First-principles data

Formula & Symmetry & Functional & Field gradient Vzz (Mo) [×10²¹ V/m²] & Field gradient's asymmetry (Mo) & Quadrupole coupling size (Mo) [MHz] & Highest NQR line (Mo) [MHz] & Field gradient Vzz (C) [×10²¹ V/m²] \\
\hline
Mo$_3$Fe$_3$C & Fd-3m & r2SCAN & -6.54 & 0.70 & 3.48 & 0.968 & -0.03 \\